Experiment gives PbCO3 (Pnma) a cohesive energy of 2358.3 kJ/mol (298.15 K, atomisation enthalpy at 298 K), a density of 6.55 g/cm³ (cerussite) and a formation enthalpy of -699.1 kJ/mol (orthorhombic, 298 K). Within r2SCAN meta-GGA, aragonite-type lead carbonate is found to have an E_hull of 0.0 meV per atom, a cohesive energy of 5.28 eV atom⁻¹, a ρ_calc of 6.58 g/cm3 and an energy of formation including the spin-orbit interaction of -1.420 eV atom⁻¹.

Within r2SCAN meta-GGA, CeZrN2Te (space group No. 11) is found to have an E_hull of 21 meV per atom, a cohesive energy of 6.03 eV atom⁻¹, a ρ_calc of 6.41 g/cm3 and an energy of formation including the spin-orbit interaction of -1.726 eV atom⁻¹.

Ga2GeSe4 (space group No. 66) was studied in r2SCAN meta-GGA, where its E_hull equals 128 meV per atom, its cohesive energy equals 3.25 eV atom⁻¹ and its ρ_calc equals 5.18 g/cm3.

Ag2NpO4 (silver neptunium oxide) (space group No. 12) was studied in r2SCAN meta-GGA, where its E_hull equals 0.0 meV per atom, its cohesive energy equals 4.86 eV atom⁻¹, its ρ_calc equals 8.27 g/cm3 and its energy of formation including the spin-orbit interaction equals -1.828 eV atom⁻¹.

CsCdAlCl6 (cesium cadmium aluminum chloride) (space group No. 149) was studied in r2SCAN+rVV10, where its E_hull equals 79 meV per atom, its cohesive energy equals 3.35 eV atom⁻¹ and its ρ_calc equals 2.90 g/cm3.

C8H17BrN2 (space group No. 4) was studied in r2SCAN+rVV10, where its E_hull equals 142 meV per atom, its cohesive energy equals 4.17 eV atom⁻¹ and its ρ_calc equals 1.58 g/cm3.

Within r2SCAN+rVV10, RbAgCu2Br4 (rubidium silver copper bromide) (space group No. 23) is found to have an E_hull of 45 meV per atom, a cohesive energy of 3.02 eV atom⁻¹ and a ρ_calc of 4.65 g/cm3.

Within r2SCAN meta-GGA, LaAcNpN4 (lanthanum actinium neptunium nitride) (space group No. 107) is found to have an E_hull of 38 meV per atom, a cohesive energy of 5.93 eV atom⁻¹, a ρ_calc of 9.30 g/cm3 and an energy of formation including the spin-orbit interaction of -1.543 eV atom⁻¹.

Within r2SCAN+U, CsK2NpCl6 (cesium potassium neptunium chloride) (space group No. 14) is found to have an E_hull of 45 meV per atom and a ρ_calc of 3.07 g/cm3.

Rb3Np2VS6 (space group C2/m) was studied in r2SCAN+rVV10, where its E_hull equals 37 meV per atom, its cohesive energy equals 4.68 eV atom⁻¹, its ρ_calc equals 5.15 g/cm3 and its energy of formation including the spin-orbit interaction equals -1.683 eV atom⁻¹.

Ce2RhSi3 (space group P6/mmm) was studied in r2SCAN meta-GGA, where its E_hull equals 0.0 meV per atom, its cohesive energy equals 5.52 eV atom⁻¹ and its ρ_calc equals 6.29 g/cm3.

Within r2SCAN meta-GGA, LaAcH6 (space group R-3m) is found to have an E_hull of 10 meV per atom, a cohesive energy of 3.35 eV atom⁻¹, a ρ_calc of 6.68 g/cm3 and an energy of formation including the spin-orbit interaction of -0.669 eV atom⁻¹.